SrCu2GeS4 [C2] was studied in r²SCAN, where its CV,m at 50 K equals 64.8 J/(mol K), its CV,m at 100 K equals 117.6 J/(mol K), its CV,m at 200 K equals 165.6 J/(mol K), its CV,m at 298 K equals 182.4 J/(mol K), its CV,m at 600 K equals 195.2 J/(mol K) and its CV,m at 1000 K equals 197.6 J/(mol K).
Within r²SCAN+rVV10, the strontium lanthanum silver selenide SrLaAgSe3 [Pnma] is found to have a CV,m at 50 K of 69.6 J/(mol K), a CV,m at 100 K of 118.2 J/(mol K), a CV,m at 200 K of 140.4 J/(mol K), a CV,m at 298 K of 145.2 J/(mol K), a CV,m at 600 K of 148.8 J/(mol K) and a CV,m at 1000 K of 149.4 J/(mol K).